| crystal | space group | case | method | cleavage energy [J/m2] |
|---|---|---|---|---|
| monoclinic ReOF2 | C2/m, no. 12 | 2D form, number of layers: 1 | r2SCAN+rVV10 | 0.3 |
| triclinic AlIn2Se3 | P1, no. 1 | 2D form, 2-layer stack | HSE06+D3 | 0.2 |
| monoclinic TaWS3Se | Pm, no. 6 | 2D form, 3-layer stack | vdW-DF2 | 0.3 |
| rhombohedral Sb3Se4 | R-3m, no. 166 | 2D form, number of layers: 1 | r2SCAN+D3(BJ) | 0.3 |
| tetragonal Nb2Te | P4/nmm, no. 129 | 2D form, 2-layer stack | r2SCAN+D3(BJ)-ATM | 0.5 |
| HfSe2 | R-3m | sheet, 1 layer | DFT-LDA | 0.2 |
| rhombohedral Pt3TeSe5 | R3, no. 146 | 2D form, number of layers: 1 | rVV10 | 0.5 |
| rhombohedral TeSe2 | R-3m, no. 166 | 2D form, 2-layer stack | PET-OMat-S+D3(BJ) (machine-learned potential) | 0.3 |
| monoclinic Sr2CaI6 | C2/m, no. 12 | 2D form, 2-layer stack | PET-MAD-S 1.6+D3(BJ) (machine-learned potential) | 0.2 |